β-potassium tetrahydridoborate was studied in DFT-r2SCAN, where its unit cell volume (12 atoms) equals 143.5 Å³.
Mg2Cu3Zn [R-3m] was studied in r²SCAN+rVV10, where its unit cell volume (hexagonal axes) equals 257.0 Å³ and its number of atoms in the cell equals 18.